DFT results

HSE run on Ti3VRh4 in I4/mmm (remark: another spin order may be lower) finished: total spin moment = 2.37 μB per formula unit
r2SCAN+rVV10 run on As2 K1 Rh2 in I4/mmm finished: total spin moment = 0.00 μB/formula unit